Calculated properties

1. RbCuSe4 (P212121): r²SCAN+rVV10 shifted to the HSE06 gap calculated onset above band gap 0.06 eV, onset of direct absorption at 10 per μm 2.00 eV, direct absorption at 589 nm 17 per μm, efficiency of an ideal solar cell 0.5 μm thick by direct absorption 24.7 %